formula & symmetry & theory & result \\
\hline
Ta$_{3}$NbC$_{4}$ & Pm$\bar{3}$m & PET-MAD-S 1.6 (machine-learned potential) & unit-cell volume (8 atoms) 89.12 Å³ \\
In3GaPAs3 & Pm & PBE & unit-cell volume 444.0 Å³; number of formula units Z 2; volume per atom 27.75 Å³ \\